Ca2Li5Zn12 in R-3m, No. 166 by r2SCAN+rVV10 => magnetic moment per formula unit 0.00 μB
Co2Na2O5Zn in P2_1/m, No. 11 by DFT-r2SCAN => total magnetic moment 0.00 μB/formula unit
BaBiKO7U in Imma, No. 74 by DFT-HSE06 => magnetic moment 0.00 μB per formula unit
KNp2S6 in Immm, No. 71 by DFT-PBEsol (remark: another spin order may be lower) => magnetic moment per formula unit 7.00 μB
O6PbPd2 in R-3, No. 148 by r2SCAN+rVV10 => net magnetic moment 0.00 μB/formula unit
BK3O3 in P6_3/m, No. 176 by DFT-PBE => magnetic moment per formula unit 0.00 μB
CrN2W in P3m1, No. 156 by LDA (VWN) (remark: another spin order may be lower) => total magnetic moment per formula unit 1.67 μB
tetragonal YOF in P4/nmm by DFT-r2SCAN => magnetic moment 0.00 μB/formula unit
CoLiO2 in P4/mmm, No. 123 by DFT-HSE06 (remark: another spin order may be lower) => net moment m per formula unit 3.98 μB
BInY3 in Pm-3m, No. 221 by DFT-PBE => net magnetic moment 0.00 μB/formula unit
B2O10Rb2Sc2Te in P2_1/c, No. 14 by DFT-r2SCAN => net moment per formula unit 0.00 μB
IrNiO6Sr2 in I4/m, No. 87 by DFT-r2SCAN => magnetic moment per formula unit 0.00 μB
CaN4Ta2 in C2/m, No. 12 by DFT-r2SCAN => magnetic moment 0.00 μB/formula unit
Co2Ge in Pnma, No. 62 by DFT-PBEsol => total magnetic moment 0.80 μB per formula unit
RhSiTa in Pnma, No. 62 by DFT-r2SCAN => magnetic moment 0.00 μB/formula unit
Co2GeLa2Si in P4mm, No. 99 by PBEsol+SOC (remark: other calculations of this phase find no net moment) => magnetic moment 0.82 μB/formula unit